{"compound": "trigonal CsScCdCl₆", "space_group": "P312, #149", "method": "DFT-PBEsol", "computed E_g (direct) [eV]": 3.635}
{"compound": "LaAlO₃(101̄4) (R3̄c)/NaCl(110) (Fm3̄m) interface, fit 2", "method": "r2SCAN+rVV10 with HSE06 band edges", "ΔE_v (LaAlO₃ relative to NaCl) [eV]": 0.348, "ΔE_c (LaAlO₃ relative to NaCl) [eV]": -1.09}
{"compound": "monoclinic CoRuO₂(BO₃)", "space_group": "P2₁/c, #14", "method": "r2SCAN+U", "cell volume per atom [Å^3/atom]": 9}
{"compound": "CoPO4", "space_group": "Cc", "method": "r2SCAN+U+rVV10", "magnetic moment per atom [μB/atom]": 0.0}
{"compound": "tin(IV) oxide (SnO₂)", "system": "vacancy-assisted diffusion of substitutional Hf on Sn sites, rutile, net charge -4", "method": "RPA+ on r2SCAN's orbitals", "remark": "r2SCAN's barrier changed by -0.36 eV from the smaller supercell to the larger, so it may not be converged in the cell's size; this method missed its lab check", "ΔE_m ([0 0 1] direction) [eV]": 3.45}
{"compound": "monoclinic Fr₃AlGe₂O₇", "space_group": "C2/c, #15", "method": "DFT (r2SCAN)", "average Fr Bader charge [e]": 0.88, "average Al Bader charge [e]": 2.56, "average Ge Bader charge [e]": 2.43, "average O Bader charge [e]": -1.44}
{"compound": "Ca2PtZn6", "space_group": "P-3m1", "method": "DFT (r2SCAN)", "reflectivity for light of wavelength 450 nm [%]": 68, "reflectivity for light of wavelength 550 nm [%]": 72, "reflectivity for light of wavelength 633 nm [%]": 75, "reflectivity for light of wavelength 650 nm [%]": 75}
{"compound": "triclinic Tl₂GeSe₃", "space_group": "P1̄, #2", "system": "self-trapped electron polaron", "method": "r2SCAN+rVV10", "remark": "no self-trapped carrier was found", "self-trapping energy [eV]": 0.00}
{"compound": "non-crystalline Si₀.₆₄Y₀.₃₆O₀.₉₁N₀.₆₀₇", "method": "a learned potential", "density ρ [g/cm3]": 3.731, "number density [atoms/nm³]": 77.414, "⟨CN_cation⟩": 4.907}
{"compound": "Pt3Ga2", "space_group": "P63/mmc", "method": "DFT (r2SCAN)", "nearest-neighbour bond length d(Pt–Ga) [Å]": 2.54}
{"compound": "orthorhombic C₂Cl₄N₃P", "space_group": "Cmcm, #63", "system": "ε_biax = +0.75% in the (010) plane", "method": "r2SCAN+D4", "cell volume per atom [Å^3/atom]": 20}
{"compound": "K4Al2O5", "space_group": "P21/c", "system": "temperature: 300", "method": "Boltzmann equation in PET-MAD, on a structure that the potential relaxed and DFT didn't", "average phonon broadening relative to mode frequency at 300 K from the BTE with a machine-learning force field [%]": 9.66}